First-principles data

Crystal	Space group	Theory	Remark	Result
Bi3Cu4Y5	P-3m1	r²SCAN	-	magnetic moment 0.00 μB/formula unit
FeGa3N4	P-43m	HSE	not the ground state	total magnetic moment per formula unit 5.00 μB
InMnSn	Pmmm	GGA-PBEsol	-	net moment per formula unit 0.00 μB
CoV	Pm-3m	r²SCAN	-	net magnetic moment 1.97 μB per formula unit